We ran r²SCAN+SOC on In2Al4N3As3 (P3m1) and found that its conventional cell volume (12 atoms) is 215.4 Å³.